Simulation summary

SrIr2 [Fd-3m] by r2SCAN -> unit cell volume (24 atoms) 456.5 Å³
K2NaBiF6 [P4/mmm] by PET-MAD-S 1.6 (machine-learned potential) -> unit cell volume 184.0 Å³, number of atoms in the cell 10
Fe3CoPdNi [Cm] by EAM (force field) -> conventional cell volume (Z = 2) 145.6 Å³
Ni3B2 [Immm] by PET-OMat-S (machine-learned potential) -> cell volume (Z = 2) 85.72 Å³, volume per atom 8.572 Å³
HfAuAl [F-43m] by r2SCAN -> conventional cell volume (12 atoms) 244.1 Å³, volume per atom 20.34 Å³
TiGeSi2C2Sn2 [P3m1] by PBE -> volume of the unit cell (8 atoms) 151.3 Å³
ThCr2Si2-type SrCo2Si2 by r2SCAN -> cell volume V 165.2 Å³, number of formula units Z 2, volume per atom 16.52 Å³
YGa3 [Pm-3m] by PBEsol -> conventional cell volume 74.38 Å³, number of atoms in the cell 4
ordered Mg0.5Zn0.5S0.75Te0.25 [P3m1] by LDA -> unit cell volume (8 atoms) 178.8 Å³, volume per atom 22.35 Å³
Cs2GdInSe4 [I-42m] by r2SCAN+rVV10 -> unit cell volume 536.6 Å³, number of atoms in the cell 16, volume per atom 33.54 Å³
Cu2GeS2Se [Imm2] by LDA -> cell volume V (Z = 2) 226.3 Å³, volume per atom 18.86 Å³
AuAlTi2O6 [P4/mmm] by HSE06 -> volume of the conventional unit cell (10 atoms) 108.9 Å³
Sr3SnSe4 [Pmm2] by r2SCAN+rVV10 -> conventional cell volume 239.0 Å³, number of atoms in the cell 8, volume per atom 29.88 Å³
Hg3Se2Te [P3m1] by LDA -> unit-cell volume (Z = 1) 180.1 Å³, volume per atom 30.02 Å³
CaSc4O6 [C2/m] by r2SCAN -> unit cell volume (Z = 2) 265.3 Å³
BaSrNi2Si2 [Imma] by PBEsol -> conventional cell volume 574.3 Å³, number of formula units Z 4
As3Se2S [P-3m1] by LDA -> conventional cell volume 122.8 Å³, number of atoms in the cell 6
delta-TaN [Fm-3m] by PBEsol -> conventional cell volume (8 atoms) 84.01 Å³
BiInO2 [Imma] by r2SCAN+rVV10 -> conventional cell volume 294.4 Å³, number of formula units Z 4, volume per atom 18.40 Å³
cubic CsPbBr3 by SCAN -> conventional cell volume 205.4 Å³, number of atoms in the cell 5, volume per atom 41.09 Å³
Al4Ge3 [Pnnm] by r2SCAN -> conventional cell volume 609.6 Å³, number of atoms in the cell 28
Mn32Co31 [Im-3m] by r2SCAN -> unit-cell volume (Z = 2) 1460 Å³
MgSn2O3 [Cmcm] by HSE06+D3 -> volume of the unit cell 366.5 Å³, number of atoms in the cell 24, volume per atom 15.27 Å³
Pt3CuAl2 [P3m1] by r2SCAN -> cell volume V (Z = 1) 86.92 Å³
Rb3K3Te2SSe3 [R3] by r2SCAN -> unit cell volume (hexagonal axes) 1417 Å³, number of atoms in the cell 36
KLuTe2 [P6_3/mmc] by PBEsol -> unit cell volume 265.7 Å³, number of atoms in the cell 8
La6SbTe3S2 [C2/m] by PET-OMat-S (machine-learned potential) -> cell volume 749.9 Å³, number of formula units Z 2
rock-salt ScAs [Fm-3m] by rev-vdW-DF2 -> unit cell volume (8 atoms) 163.7 Å³
Eu2UO5 [C2/c] by r2SCAN -> unit cell volume (Z = 4) 497.3 Å³, volume per atom 15.54 Å³
MgSnN2 [P3m1] by PET-OMAD-S+D3(BJ) (machine-learned potential) -> unit cell volume (Z = 1) 54.92 Å³, volume per atom 13.73 Å³
In2TeS [R-3m] by SevenNet-0 (machine-learned potential) -> unit cell volume (hexagonal axes) 327.2 Å³, number of formula units Z 3
ZnInAlS4 [I-4] by r2SCAN -> cell volume V (14 atoms) 314.2 Å³, volume per atom 22.44 Å³